1. BaSrCa3Te5 (Cm): DFT-PBEsol mass per unit volume 4.777 g/cm^3, ⟨dNN⟩ 3.187 Å, cell length a 15.21 Å, unit-cell parameter b 4.590 Å, c 11.26 Å, conventional unit cell angle β 119.6 deg
2. orthorhombic SmAlO3: r2SCAN+rVV10 mass per unit volume 7.22 g/cm^3, signed distance to the hull of all other phases (positive above) -60 meV atom⁻¹; vs expt.: density 7.18 g/cm³ (perovskite)
3. CaB2TeO6 (P21/c): DFT-r2SCAN mass per unit volume 3.86 g/cm^3, signed distance to the hull of all other phases (positive above) 39 meV atom⁻¹, cohesive energy per atom 5.72 eV per atom
4. ScNi2Si2 (I4/mmm): DFT-r2SCAN mass per unit volume 5.29 g/cm^3, signed distance to the hull of all other phases (positive above) -36 meV atom⁻¹, cohesive energy per atom 5.34 eV per atom, D(EF) 0.68 per eV per atom
5. NdTiTaO6 (C2): r2SCANh mass per unit volume 6.82 g/cm^3
6. rock-salt ScN (Fm-3m), no spin: DFT-r2SCAN mass per unit volume 4.30 g/cm^3, cohesive energy per atom 6.59 eV per atom; vs expt.: ScN (cubic, Fm-3m): density 4.21 g/cm³ (theoretical density); ScN (rock-salt, Fm-3m): cohesive energy 6.7 eV per atom
7. SrInGaO4 (P2/c): DFT-r2SCAN mass per unit volume 5.61 g/cm^3, cohesive energy per atom 4.87 eV per atom
8. PNO5 (P2_1): r2SCAN+rVV10 mass per unit volume 2.45 g/cm^3, signed distance to the hull of all other phases (positive above) 39 meV atom⁻¹, cohesive energy per atom 4.37 eV per atom